First-principles data

We ran DFT (PBEsol) on Ge₇S₂Se₂Te₃ [#166] and found that its unit-cell volume (hexagonal axes, Z = 3) is 945.1 Å³.
We ran DFT (r2SCAN) on HfZrNb2Si2 [I4mm] and found that its unit cell volume is 214.8 Å³ and its number of formula units Z is 2.
When Al2Ga2N3As [P3m1] is calculated with SevenNet-0 (machine-learned potential) (remark: doubtful: it relaxed to a cell whose proportions differ from the given one's by over 8%), the conventional cell volume is 107.1 Å³, the number of atoms in the cell is 8 and the volume per atom is 13.39 Å³.
We ran DFT (r2SCAN) on dicobalt arsenide [#189] and found that its cell volume is 436.0 Å³ and its number of atoms in the cell is 36.